crystal  space group  system  method  frequency below which heat is carried (50%) [cm-1]  frequency below which heat is carried (90%) [cm-1]
BaAg2Hg2O4  P4/nbm  at 300 K  DFT-r2SCAN  31  122